| compound | symmetry | theory | remark | result |
|---|---|---|---|---|
| ordered ZnTe0.125Se0.875 | F-43m | DFT (r2SCAN) | signs depend on the cell's orientation | second-order non-linear optical coefficient d14 -26.3 pm/V |
| LiAlSi | F-43m | DFT (r2SCAN) | signs depend on the cell's orientation | second-order non-linear optical coefficient d14 -63.8 pm/V |
| Al5Sb3Se3 | Pmm2 | DFT (r2SCAN) | signs depend on the cell's orientation | second-order non-linear optical coefficient d31 28.3 pm/V; second-order non-linear optical coefficient d32 -26.3 pm/V; second-order non-linear optical coefficient d33 6.45 pm/V |
| Nb2MoO8 | P1 | DFT (r2SCAN) | signs depend on the cell's orientation | second-order non-linear optical coefficient d32 0.44 pm/V; second-order non-linear optical coefficient d14 0.13 pm/V; second-order non-linear optical coefficient d12 -0.06 pm/V; second-order non-linear optical coefficient d31 -0.03 pm/V |
| Li2CdGeS4 | Pmn21 | DFT (r2SCAN) | signs depend on the cell's orientation | second-order non-linear optical coefficient d33 10.7 pm/V; second-order non-linear optical coefficient d32 -4.86 pm/V; second-order non-linear optical coefficient d31 -4.18 pm/V |
| BiAlO3 | P4mm | DFT (r2SCAN) | signs depend on the cell's orientation | second-order non-linear optical coefficient d33 -5.43 pm/V; second-order non-linear optical coefficient d31 -3.28 pm/V |
| BiNbO4 | Cmc2_1 | DFT (r2SCAN) | signs depend on the cell's orientation | second-order non-linear optical coefficient d33 18.0 pm/V; second-order non-linear optical coefficient d31 8.91 pm/V; second-order non-linear optical coefficient d32 -2.27 pm/V |
| Ba2YInTe5 | Cmc2_1 | DFT (r2SCAN) | signs depend on the cell's orientation | second-order non-linear optical coefficient d31 -67.3 pm/V; second-order non-linear optical coefficient d32 15.3 pm/V; second-order non-linear optical coefficient d33 5.31 pm/V |
| ZnIn2Se2S2 | C2 | DFT (r2SCAN) | signs depend on the cell's orientation | second-order non-linear optical coefficient d16 -30.7 pm/V; second-order non-linear optical coefficient d23 25.3 pm/V; second-order non-linear optical coefficient d22 -2.05 pm/V; second-order non-linear optical coefficient d14 -0.97 pm/V |
| AgIn3Se5 | P1 | DFT (r2SCAN) | signs depend on the cell's orientation | second-order non-linear optical coefficient d11 7.41 pm/V; second-order non-linear optical coefficient d16 -7.16 pm/V; second-order non-linear optical coefficient d22 5.50 pm/V; second-order non-linear optical coefficient d23 5.42 pm/V |
| W3MoSe6S2 | P3m1 | DFT (r2SCAN) | signs depend on the cell's orientation | second-order non-linear optical coefficient d22 -13.6 pm/V; second-order non-linear optical coefficient d33 -1.12 pm/V; second-order non-linear optical coefficient d31 -0.24 pm/V |
| BaLaON | Pca2_1 | DFT (r2SCAN) | signs depend on the cell's orientation | second-order non-linear optical coefficient d33 -18.0 pm/V; second-order non-linear optical coefficient d31 13.2 pm/V; second-order non-linear optical coefficient d32 10.5 pm/V |
| Nb2O5 | C2 | DFT (r2SCAN) | signs depend on the cell's orientation | second-order non-linear optical coefficient d23 11.0 pm/V; second-order non-linear optical coefficient d16 6.74 pm/V; second-order non-linear optical coefficient d22 0.53 pm/V; second-order non-linear optical coefficient d14 -0.32 pm/V |
| Zn2GaTaN4 | Pmn2_1 | DFT (r2SCAN) | signs depend on the cell's orientation | second-order non-linear optical coefficient d33 -15.1 pm/V; second-order non-linear optical coefficient d32 8.90 pm/V; second-order non-linear optical coefficient d31 8.01 pm/V |
| chalcopyrite In0.5Ga0.5P | I-42d | DFT (r2SCAN) | signs depend on the cell's orientation | second-order non-linear optical coefficient d14 59.0 pm/V |
| Cu2CdSiS4 | I-42m | DFT (r2SCAN) | signs depend on the cell's orientation | second-order non-linear optical coefficient d14 -4.26 pm/V |
| HfO2 | Pca2_1 | DFT (r2SCAN) | signs depend on the cell's orientation | second-order non-linear optical coefficient d33 6.80 pm/V; second-order non-linear optical coefficient d31 -4.29 pm/V; second-order non-linear optical coefficient d32 -2.54 pm/V |
| RbCO2N5 | Cc | DFT (r2SCAN) | signs depend on the cell's orientation | second-order non-linear optical coefficient d11 1.93 pm/V; second-order non-linear optical coefficient d32 -1.71 pm/V; second-order non-linear optical coefficient d12 -1.25 pm/V; second-order non-linear optical coefficient d13 -1.22 pm/V; second-order non-linear optical coefficient d33 -0.73 pm/V; second-order non-linear optical coefficient d31 0.37 pm/V |
| ordered In0.5Al0.5Sb | I-42d | DFT (r2SCAN) | signs depend on the cell's orientation | second-order non-linear optical coefficient d14 145 pm/V |